First-principles data

Ba3SrP2N6 (P-3m1) by HSE06 => calculated E_g (direct) 1.66 eV, calculated E_g (with SOC) 1.67 eV